Calculated properties

(HClO)2(Cl2) (P21/c); r2SCAN+D4; mean atomic volume: 19.7 Å^3/atom
CoFeVO$_{5}$ (C2/c, No. 15); r2SCAN+U; maximum altermagnetic spin splitting: 0.37 eV; average altermagnetic spin splitting: 0.092 eV
UMnSbN (P4/nmm, No. 129), compare: mixture; PBEsol against the same mixture; PBEsol energy relative to the mixture of competing phases: 70 meV/atom
MgAl$_{2}$Se$_{4}$ (Fd$\bar{3}$m, No. 227); DFT (PBE); mean atomic volume: 22.8 Å^3/atom
magnesium-doped GaAs with a dopant concentration of 10^18.3 cm⁻³, annealed at 550 °C after growth at 720 °C, an anion share of 0.9 and a hydrogen partial pressure of 10^−1 bar; VASP (PBEsol with hybrid band edges); common logarithm of the number of holes per cubic centimeter: 18.29; common logarithm of the compensating charge per cubic centimetre: 16.59; dopant chemical potential relative to saturation: -0.117 eV
TlMoO3 (Fd-3m), double counting: following, kelvin: 600; PBEsol+DMFT at 600 K, paramagnetic; gap in the paramagnetic DMFT spectral function: 0.0 eV; m*/m$_{DFT}$ from DMFT: 1.6; Sommerfeld coefficient γ per formula unit from DMFT: 33.4 mJ/(mol K²); largest persistent on-site moment along one axis in the paramagnetic DMFT solution: 0.6 Bohr magnetons; maximum DMFT instantaneous local moment √⟨m_z²⟩: 1.66 Bohr magnetons
Si, doped with 10^19.71 cm⁻³ Ga, grown at 1200 °C; HSE (25% exact exchange in Si, 33% in Ge) defect energies with mass action; common logarithm of the number of holes per cubic centimeter: 19.71; common logarithm of the compensating charge per cubic centimetre: 13.37; dopant chemical potential relative to saturation: -0.196 eV
Li$_{2}$RhCdSn (R3m, No. 160); r2SCAN+rVV10; net magnetization: 0.00 μB/atom